Computed values

1. TaZrSe2 (P-6m2): rev-vdW-DF2 volume of the conventional unit cell (4 atoms) 86.87 Å³, volume per atom 21.72 Å³
2. Ti2NbMoN4 (P-6m2): OFR2 volume of the conventional unit cell 80.16 Å³, number of atoms in the cell 8, volume per atom 10.02 Å³
3. KZnSbBr₂Cl₄ (No. 5): hybrid DFT (HSE06) volume of the conventional unit cell 568.5 Å³, number of atoms in the cell 18
4. rubidium titanium oxide (Rb₁₈Ti₄O₁₇) (No. 2): DFT (r2SCAN) volume of the conventional unit cell 882.6 Å³, number of formula units Z 1
5. Ge₅Sn (No. 119): DFT-PBE volume of the conventional unit cell 314.9 Å³, number of atoms in the cell 12, volume per atom 26.24 Å³
6. YCoGe (P4/nmm): DFT (r2SCAN) volume of the conventional unit cell 111.5 Å³, number of atoms in the cell 6
7. magnesium scandium aluminum oxide (Mg₂Sc₃AlO₈) (No. 166): DFT (r2SCAN) volume of the conventional unit cell (hexagonal axes, 42 atoms) 475.6 Å³
8. Sn₄PbGeSi₂ (No. 82): GFN1-xTB (tight binding) volume of the conventional unit cell (Z = 2) 481.3 Å³
9. Ti4Zr (I4/m): hybrid DFT (HSE06) volume of the conventional unit cell 184.6 Å³, number of formula units Z 2
10. Ga3Al2N2P3 (Cm): SevenNet-0 (machine-learned potential) volume of the conventional unit cell (20 atoms) 339.7 Å³
11. cesium iridium selenide (CsIrSe₂) (No. 194): rSCAN volume of the conventional unit cell 203.4 Å³, number of atoms in the cell 8
12. titanium nickel palladium germanide (Ti₃NiPd₂Ge₃) (No. 38): MACE-MPA-0 (machine-learned potential) volume of the conventional unit cell (Z = 2) 273.0 Å³
13. Ti12In3Bi (Pmmm): DFT (r2SCAN) volume of the conventional unit cell 297.1 Å³, number of atoms in the cell 16
14. Cr-Ni-Sn compound CrNi₂Sn (No. 221): DFT-PBEsol (remark: not the ground state) volume of the conventional unit cell 214.1 Å³, number of atoms in the cell 16
15. ordered GaP₀.₂₅As₀.₅Sb₀.₂₅ (No. 115): DFT (r2SCAN) volume of the conventional unit cell (8 atoms) 188.1 Å³, volume per atom 23.51 Å³
16. Ta-Co compound TaCo (No. 11): PET-OMat-S (machine-learned potential) volume of the conventional unit cell 57.56 Å³, number of atoms in the cell 4
17. In3GaNAs3 (R3m): PET-MAD-S 1.6 (machine-learned potential) volume of the conventional unit cell (hexagonal axes) 576.3 Å³, number of formula units Z 3
18. KAu (Fm-3m): DFT (r2SCAN) volume of the conventional unit cell 296.0 Å³, number of atoms in the cell 8
19. InPd6Te (P4/mmm): DFT-PBEsol volume of the conventional unit cell 127.0 Å³, number of atoms in the cell 8
20. Cs₃NiO₂(O₂)₂ (No. 2): r²SCAN+U volume of the conventional unit cell 464.8 Å³, number of atoms in the cell 20
21. TaNbP2 (Cm): DFT (LDA) volume of the conventional unit cell 365.5 Å³, number of formula units Z 6
22. B3As2Sb (Imm2): DFT-PBEsol volume of the conventional unit cell (12 atoms) 178.6 Å³
23. Pb5Se3Te2 (R-3m): DFT-PBEsol volume of the conventional unit cell (hexagonal axes) 909.1 Å³, number of atoms in the cell 30, volume per atom 30.30 Å³
24. lanthanum cobalt oxyphosphide (No. 129): PET-OMat-S (machine-learned potential) volume of the conventional unit cell (8 atoms) 130.3 Å³, volume per atom 16.29 Å³
25. alpha-yttrium dicarbide: DFT (r2SCAN) volume of the conventional unit cell (6 atoms) 83.58 Å³, volume per atom 13.93 Å³
26. BaTiSi₃O₉ (No. 188): RPBE volume of the conventional unit cell 396.5 Å³, number of atoms in the cell 28
27. AgIn₂AsSe₂ (No. 9): DFT (r2SCAN) volume of the conventional unit cell 678.7 Å³, number of formula units Z 4
28. lithium zinc scandium selenide (LiZn₂ScSe₄) (No. 121): DFT (r2SCAN) volume of the conventional unit cell 389.1 Å³, number of formula units Z 2
29. rubidium potassium indium iodide (RbK₂InI₄) (No. 10): r²SCAN+rVV10 volume of the conventional unit cell 352.2 Å³, number of formula units Z 1
30. YPd2Cu (Fmmm): DFT-PBEsol volume of the conventional unit cell 263.0 Å³, number of formula units Z 4, volume per atom 16.44 Å³
31. bismuth scandate (No. 62): DFT-PBEsol volume of the conventional unit cell 258.8 Å³, number of formula units Z 4
32. Y-Zr-Au compound YZr₂Au (No. 99): MS-PBEl volume of the conventional unit cell (Z = 1) 94.52 Å³, volume per atom 23.63 Å³